Formula, Symmetry, System, Theory, Remark, Result
tetragonal HfO2(101) deposited on Hf2N2S(0001), -, -, r2SCAN+rVV10 with HSE06 band edges, -, valence offset (film less substrate) -2.15 eV; conduction offset (film less substrate) 2.41 eV
SrBiTaO6, P-31c, -, DFT-r2SCAN, -, energy above hull 80 meV/atom; cohesive energy 5.56 eV/atom; density 6.92 g/cm³; formation energy with spin-orbit coupling -2.278 eV/atom
Ta10Sb5As2Te, Pm, -, r2SCAN+rVV10, -, net magnetic moment 0.0 μB/atom
AlAu4MgSc2, No. 166, -, DFT-r2SCAN, -, absorption of a small sphere in water (400 to 700 nm) 26 μm²/μm³; absorption of a small sphere in water (700 to 1350 nm) 3.6 μm²/μm³
C2N4NaY, No. 60, -, r2SCAN shifted to the HSE06 gap, -, refractive index at long wavelengths 1.88; electronic permittivity 3.52; refractive index at 589 nm 1.92; birefringence at long wavelengths 0.600; birefringence at 589 nm 0.656; Abbe number 26
Ag7Ba8CuF8Te8, No. 119, (100) surface, r2SCAN+rVV10, -, surface energy 0.7 J/m2
AlCOY, No. 166, -, DFT-r2SCAN, -, formation energy -1.9 eV/atom
B2CrRe, No. 38, -, DFT-r2SCAN, without LO-TO splitting, highest zone-center phonon frequency 769 cm-1
Co3Rh2, No. 12, -, DFT-r2SCAN, -, formation energy 0.0 eV/atom
antifluorite K2O, No. 225, -, DFT-r2SCAN, -, bulk modulus 32 GPa
Nb3Ni5Sb5, No. 1, "manganese at the niobium position (site 1 of 2), on 1 of 6 sublattice sites", DFT-HSE06, "doubtful: the moment doesn't fit the electron count, so bands are partly filled on this k-mesh", calculated gap between filled and empty levels 0.000 eV; net spin moment of the cell 3 μB; largest spin moment on one atom 4.169 μB
LiIr3, Imm2, -, DFT-r2SCAN, -, interband ε2 (0.5 eV) 78; interband ε2 (0.75 eV) 63; interband ε2 (1 eV) 43; interband ε2 (1.25 eV) 40; interband ε2 (1.5 eV) 40; interband ε2 (2 eV) 35
GaTeCl, Pnnm, -, r2SCAN+rVV10 and r2SCAN, -, strongest Raman line 142 cm-1; strongest Raman line percent of area 38; strongest Raman line efficiency 1800 ×10⁻⁹ per cm per sr; total Raman efficiency 4700 ×10⁻⁹ per cm per sr; mean electronic permittivity 5.59
B2FeMo, No. 38, -, DFT-r2SCAN, -, permittivity at 633 nm (ε1) 1.1; permittivity at 633 nm (ε2) 24
Cl6IP, No. 113, -, DD-RSH-CAM, -, reflectance at 589 nm 7.997 %; refractive index at 589 nm 1.788; extinction coefficient at 589 nm 0.000; refractive index at 193 nm 2.595; extinction coefficient at 193 nm 0.121
ErAl2, Fd-3m, "(110) surface, ending in half a plane of Al over ErAl", DFT-r2SCAN, -, outer atoms move out from slab middle (Al) -0.17 Å